tetragonal Ca₂ZnSi₂O₇ in P-42₁m, neutral V(Zn), at the Zn-rich extreme by DFT (r2SCAN) => change in net magnetic moment 0.0 Bohr magnetons